Simulation summary

Calculations on Ga4Ba3Ge2 (C2/m) with r2SCAN yield an energy above hull of 0.0 meV/atom, a cohesive energy of 3.45 eV/atom, a states at Fermi level of 0.39 per eV per atom, an unenhanced Sommerfeld coefficient of 8.28 mJ/(mol K²) and a density of 5.48 g/cm³.